Computed values

Cd₃MgSSeTe₂ in Pmm2
functional: PET-MAD-S 1.6+D3(BJ) (machine-learned potential)
cell volume V (8 atoms): 238.4 Å³

As₂TeSeS in P2₁/c
functional: optB86b-vdW
unit cell volume (Z = 4): 513.8 Å³
volume per atom: 25.69 Å³